Calculated properties

When RuAl3 (C2/c) is calculated with HSE06 hybrid DFT, the unit cell volume is 239.9 Å³, the number of atoms in the cell is 16 and the volume per atom is 14.99 Å³. We ran MACE-MPA-0 (machine-learned potential) on MnAu₂Ga (#47) (remark: doubtful: it relaxed to a cell whose proportions differ from the given one's by over 8%) and found that its unit cell volume is 67.78 Å³, its number of formula units Z is 1 and its volume per atom is 16.94 Å³. When C₅H₈O₃S₂ (#14) is calculated with rVV10, the cell volume (72 atoms) is 774.7 Å³ and the volume per atom is 10.76 Å³. When K₄HgSb₂ (#166) is calculated with DFT (PBEsol), the conventional cell volume (hexagonal axes, Z = 3) is 910.5 Å³ and the volume per atom is 43.36 Å³. When CsLiMoO₄ (#82) is calculated with r2SCAN meta-GGA, the unit-cell volume is 304.4 Å³, the number of atoms in the cell is 14 and the volume per atom is 21.74 Å³. When high-temperature clinoenstatite (MgSiO₃) (#15) is calculated with DFT (PBEsol), the unit cell volume is 432.9 Å³, the number of formula units Z is 8 and the volume per atom is 10.82 Å³. We ran r2SCAN meta-GGA on Cu3NO3Se (R3c) and found that its volume of the unit cell (hexagonal axes, Z = 6) is 619.5 Å³. When InGa₂Al₃Sb₂P₄ (#1) is calculated with DFT (PBEsol), the cell volume is 283.5 Å³, the number of atoms in the cell is 12 and the volume per atom is 23.63 Å³. We ran DFT (PBE) on NbP (#194) and found that its unit cell volume (Z = 2) is 65.02 Å³. When cubic antiperovskite Ca₃SnO is calculated with DFT (PBEsol), the cell volume V (5 atoms) is 109.2 Å³. When MgMo₂O₄ (#227) is calculated with HSE06 hybrid DFT, the unit cell volume (56 atoms) is 651.8 Å³ and the volume per atom is 11.64 Å³. We ran MACE-MPA-0 (machine-learned potential) on CdAl₂O₄ (#62) and found that its unit cell volume (28 atoms) is 303.3 Å³ and its volume per atom is 10.83 Å³. When Ca₂ZnGa (#123) is calculated with r2SCAN meta-GGA, the unit cell volume (Z = 1) is 97.16 Å³. When Zr₂CN (#47) is calculated with DFT (PBEsol), the volume of the unit cell is 49.34 Å³ and the number of atoms in the cell is 4. When SrCa (#51) is calculated with r2SCAN meta-GGA, the volume of the unit cell (4 atoms) is 198.1 Å³. When Ti₃Ir₂ZnGaAl₂ (#38) is calculated with r2SCAN meta-GGA, the conventional cell volume (18 atoms) is 271.5 Å³. When CaPdO3 (R-3) is calculated with PET-OMat-S (machine-learned potential), the cell volume (hexagonal axes, Z = 6) is 386.8 Å³. When zircon-type YAsO4 (I41/amd) is calculated with r2SCAN meta-GGA, the volume of the conventional unit cell is 314.9 Å³, the number of formula units Z is 4 and the volume per atom is 13.12 Å³. We ran SevenNet-l3i5 (machine-learned potential) on Pd₉Al₂Ge (#164) and found that its unit cell volume (12 atoms) is 181.1 Å³. When In₄P₃Sb (#25) is calculated with DFT (PBEsol), the cell volume is 219.9 Å³ and the number of atoms in the cell is 8. We ran SevenNet-l3i5 (machine-learned potential) on Cs₂AgCuBr₆ (#139) and found that its conventional cell volume is 678.5 Å³ and its number of atoms in the cell is 20. We ran DFT (PBEsol) on Rh₅PtNi₂ (#8) and found that its volume of the conventional unit cell is 209.0 Å³ and its number of atoms in the cell is 16. When NaHg2GaS4 (C2) is calculated with DFT (PBEsol), the volume of the conventional unit cell (Z = 2) is 387.8 Å³ and the volume per atom is 24.23 Å³. When Mn5Fe2H13 (R3) is calculated with r2SCAN meta-GGA, the unit cell volume (hexagonal axes, 60 atoms) is 450.6 Å³.